Calculated properties

## Rb2NaSbCl6 [Fm-3m], 121Sb Mössbauer spectrum
r2SCAN+rVV10 results
isomer shift against InSb (Sb): -11.07 mm/s
quadrupole coupling (Sb): 0.00 mm/s

## C20H36BrCuN4 [I-4m2, no. 119]
HSE06 results
calculated least direct gap: 4.75 eV
calculated band gap with spin-orbit coupling: 4.61 eV

## In2O3-SnO2 glass (30.5 mol% SnO2, balance In2O3)
r2SCAN with HSE06's shift results
remark: a learned potential made the glass
refractive index at 633 nm: 2.130

## OsSr2Na3O6 [C2/m, no. 12]
r2SCAN results
energy above hull: 32 meV/atom
cohesive energy: 4.70 eV/atom
density: 5.21 g/cm³
formation energy with spin-orbit coupling: -2.041 eV/atom

## Ca2SrO3 [P-3m1, no. 164], Li_{Ca} defect
r2SCAN with HSE06 band edges results
remark: further charges may be stable
emission width at 300 K (electron capture at charge 0): 0.61 eV

## CuZn2 [Cmcm]
r2SCAN results
wavelength (dip in reflectance): 560 nm
reflectance (dip in reflectance): 31 %

## Ti2FePt2CuAl2 [P-4m2]
r2SCAN results
field gradient Vzz (Cu): -0.28 ×10²¹ V/m²
field gradient's asymmetry (Cu): 0.00
quadrupole coupling size (Cu): 1.49 MHz
highest NQR line (Cu): 0.747 MHz
field gradient Vzz (Al): -0.49 ×10²¹ V/m²
field gradient's asymmetry (Al): 0.93

## MgCaSrAs2 [Cmc21, no. 36]
the RPA on formation and cohesion (on r2SCAN's orbitals) results
cohesive energy by the RPA: 3.26 eV per atom
formation energy by the RPA: -1.24 eV per atom

## TiGeO4 [P21/c, no. 14], Ti_{Ge} defect, Δμ at the growth limit of lowest defect ΔHf
r2SCAN with HSE06 band edges results
remark: further charges may be stable
formation energy with Fermi level at valence band top (charge +2): -0.14 eV
formation energy with Fermi level at valence band top (charge 0): -0.04 eV
formation energy with Fermi level at valence band top (charge -1): 3.44 eV

## TlSrLaBr6 [P-31c]
r2SCAN+rVV10 results
field gradient Vzz (Tl): 2.90 ×10²¹ V/m²
field gradient's asymmetry (Tl): 0.00
field gradient Vzz (Sr): 1.18 ×10²¹ V/m²
field gradient's asymmetry (Sr): 0.00
quadrupole coupling size (Sr): 8.67 MHz
highest NQR line (Sr): 1.45 MHz

## DyIr3B2 [P6/mmm]
r2SCAN results
electrons per atom (filled shells, Dy 5d): 2.1
band centre from the Fermi level (filled shells, Dy 5d): -3.35 eV
electrons per atom (filled shells, Ir 5d): 7.8
band centre from the Fermi level (filled shells, Ir 5d): -3.75 eV
electrons per atom (filled shells, B 2p): 2.5
band centre from the Fermi level (filled shells, B 2p): -5.11 eV

## sulvanite-type copper tantalum telluride, H_{i} defect, Δμ at the growth limit of lowest defect ΔHf
r2SCAN+rVV10 with HSE06 band edges results
formation energy with Fermi level at valence band top (charge +1): 1.25 eV
formation energy with Fermi level at valence band top (charge 0): 1.78 eV
formation energy with Fermi level at valence band top (charge -1): 2.68 eV

## InTe2 [C2/m, no. 12]
r2SCAN+rVV10 results
bulk modulus: 27 GPa

## AuNd3O [Cmcm, no. 63]
r2SCAN results
formation energy: -1.57 eV/atom

## vanadyl difluoride [P1, no. 1]
r2SCAN+U results
bulk over shear modulus: 0.66
longitudinal sound speed: 5.13 km/s
transverse sound speed: 3.64 km/s
mean sound speed: 3.94 km/s
Debye temperature: 506 K
minimum lattice thermal conductivity: 1.3 W/(m K)

## Sr3Sn5 [Cmcm], interstitial B
r2SCAN results
binding energy of one added B atom: -2.00 eV
volume that one added B atom takes up: 4.7 Å³
change of the cell's net moment with one B atom added: 0.00 μB

## AgCrY2C [P4/mmm, no. 123]
r2SCAN+SOC results
orbital moments (spins along a, Cr): -0.024 μB

## Ir2Rh4Zr2B [I4/mmm, no. 139]
r2SCAN results
interband ε2 (3 eV): 27
interband ε2 (5 eV): 11

## AlNb4C2 [Cmcm, no. 63]
r2SCAN results
volume: 14.0 Å³/atom

## AlInMnSe4 [I-4, no. 82]
r2SCAN+rVV10 results
distance to the next valence band of its spin: 0.06 eV

## CoDyC2 [Amm2, no. 38]
r2SCAN results
formation energy: -0.41 eV/atom

## PtZr2S4Se2 [C2/m, no. 12]
r2SCAN results
remark: doubtful: it includes the strain energy of another functional's geometry
formation energy: -1.28 eV/atom

## C6H34B20N2O2 [P-1, no. 2]
r2SCAN+rVV10 results
energy above hull: 183 meV/atom
cohesive energy: 4.39 eV/atom
density: 1.14 g/cm³

## Sc2AsSb [P4/mmm]
r2SCAN results
formation energy: -1.30 eV/atom

## InHgCuTe3 [Cm, no. 8]
r2SCAN+SOC results
remark: The undoped crystal's own electrons and holes change the coefficient by 10 μV/K or more up to 10¹⁹ per cm³ at 300 K, up to 10¹⁹ at 600 K and up to 10²⁰ at 900 K, and the second set's often at heavier doping and lower temperature too. Those values, of which some even have their sign reversed, hang on the gap, and on giving electrons and holes the same relaxation time. r2SCAN usually makes a gap too narrow. HSE06 gives these bands a gap of 0.34 eV
undoped conductivity over relaxation time (300 K): 0.38 ×10¹⁸ per Ω m s
undoped conductivity over relaxation time (600 K): 1.1 ×10¹⁸ per Ω m s
undoped conductivity over relaxation time (900 K): 2.2 ×10¹⁸ per Ω m s

## hexagonal europium(III) hydroxide
r2SCAN results
remark: Force constants that were fitted to randomly displaced supercells do give a clearly imaginary mode, which these waves may have missed
highest phonon frequency: 3802 cm-1
highest longitudinal phonon frequency at gamma: 3802 cm-1
mean phonon frequency: 856 cm-1
Debye temperature of the mean phonon frequency: 1643 K
widest phonon gap: 2985 cm-1
zero point energy: 159.3 meV/atom

## AlPd3Ca2 [R-3m, no. 166]
r2SCAN results
shear modulus: 37.4 GPa
Young's modulus: 99.0 GPa
Poisson ratio: 0.32
density: 6.26 g/cm³
hydrostatic bulk modulus: 93.1 GPa
universal anisotropy index: 1.0

## RbNdW2O8 [C2/c]
r2SCAN results
electronic permittivity: 4.01
ionic permittivity: 7.69
refractive index: 2.00
birefringence: 0.044
reflectance below the gap: 0.112
electronic polarisability: 20.2 Å³ per formula unit

## Sr5Ni2Bi [I4/mcm]
r2SCAN results
energy above hull: 98 meV/atom
cohesive energy: 2.85 eV/atom
density: 4.78 g/cm³
formation energy with spin-orbit coupling: -0.277 eV/atom

## ZrNi5 [Cmmm], on the lattice of TiNi5
r2SCAN results
lowest optical phonon at the zone centre (negative if imaginary): 163.8 cm⁻¹

## LaSc3S6 [P21/m]
r2SCAN+SOC results
remark: The undoped crystal's own electrons and holes change the coefficient by 10 μV/K or more up to 10¹⁸ per cm³ at 900 K, and the second set's often at heavier doping and lower temperature too. Those values hang on the gap, and on giving electrons and holes the same relaxation time. r2SCAN usually makes a gap too narrow. HSE06 gives these bands a gap of 1.45 eV
undoped carriers of each sign (600 K): 4.9e+15 per cm³
undoped carriers of each sign (900 K): 2.1e+17 per cm³

## CdRuY4 [F-43m, no. 216]
r2SCAN+DMFT at 600 K with a fixed double counting results
magnetic ions' share of the states at the poorer edge of the gap by DMFT, taken as 0 if there is no gap or a wide band sets it: 0.00 %